First-principles data

## rhombohedral B(011̄2) with a rhombohedral Sb₂TeSe₂(0001) overlayer
r2SCAN+rVV10 with HSE06 band edges results
conduction offset (film less substrate): -1.40 eV

## hexagonal GaN(101̄0) with an orthorhombic ZnGeN₂(100) overlayer
HSE results
remark: this method missed its lab check
conduction offset (film less substrate): 0.00 eV